compound & space group & functional & density of states at the Fermi energy [per eV per atom] \\
\hline
orthorhombic ZrCo$_5$Ga$_7$ & Imm2, No. 44 & r2SCAN & 0.48 \\
orthorhombic SrPdAl$_2$ & Cmcm, No. 63 & r2SCAN & 0.42 \\
CuAgGa2Po2Se2 & C2 & r²SCAN+rVV10 & 0.002 \\
monoclinic SrPb$_2$IrO$_6$ & P2$_1$/c, No. 14 & r2SCAN & 0.041 \\
Ta2NbMo & Fm-3m & r2SCAN & 1.06 \\
tetragonal Nb$_2$FePd & P4/mmm, No. 123 & r2SCAN & 0.62 \\
YRhP & P-6m2 & r2SCAN & 0.53 \\
monoclinic Zr$_2$Nb$_4$Au$_3$C$_3$ & C2/c, No. 15 & r2SCAN & 0.57 \\
hexagonal HfFeC & P$\bar{6}$2m, No. 189 & r2SCAN & 0.30 \\
tetragonal Sc$_3$Ag$_2$ & I4/mmm, No. 139 & r2SCAN & 0.72 \\
orthorhombic Sr$_3$AgIn & Cmcm, No. 63 & r2SCAN & 0.75 \\
tetragonal Ta$_2$VRh & P4/mmm, No. 123 & r2SCAN & 0.78 \\
Cu2AgAl2 & P4/mbm & r2SCAN & 0.22 \\
Tl2PbNi2O6 & C2/m & r²SCAN+U & 0.27 \\
PdCuAu & Cmcm & r2SCAN & 0.29 \\
orthorhombic Ba$_2$MgIn$_3$ & Fmmm, No. 69 & r2SCAN & 0.37 \\
orthorhombic MoRuSi & Pnma, No. 62 & r2SCAN & 0.50 \\
monoclinic ordered Sr$_{0.5}$Ca$_{1.5}$Cu & C2/m, No. 12 & r2SCAN & 0.74 \\
Pd4GaAl3 & R-3m & r2SCAN & 0.30 \\
Cr5Rh & Cmmm & r2SCAN & 0.57 \\
tetragonal PdGaAl$_4$ & I4$_1$/amd, No. 141 & r2SCAN & 0.22 \\
tetragonal Sr$_2$Ag$_4$Ga$_3$Ge & P$\bar{4}$m2, No. 115 & r2SCAN & 0.41 \\
ZrTiRh & Imma & r2SCAN & 0.75 \\
tetragonal SrNiIrGe$_2$ & I$\bar{4}$m2, No. 119 & r2SCAN & 0.42 \\